optB88-vdW gives orthorhombic tin(II) oxide (SnO) (space group No. 31) a unit cell volume of 83.13 Å³, a number of atoms in the cell of 4 and a volume per atom of 20.78 Å³. PBEsol predicts that bcc Fe (space group Im-3m) has a unit cell volume (2 atoms) of 21.81 Å³.